Computed values

crystal & symmetry & functional & result \\
\hline
Y2Au6Si3 & No. 189 & a learned potential, harmonic, on a structure that the potential relaxed and DFT didn't & MLIP ratio of the top to the bottom of the first phonon gap (1 if gapless) 1.4; ZPE (MLIP) 28.9 meV atom⁻¹; vibrational entropy at 298 K from a machine-learning potential 430 J/(mol K) \\
Cu2TlInSe4 & No. 82 & PBEsol & average linear CTE at room temperature 6.798 ppm/K; thermodynamic Grüneisen parameter γth at room temperature 0.751; Cp(300 K) 192.72 J/(mol K); entropy S at T = 298.15 K 330.08 J/(mol K) \\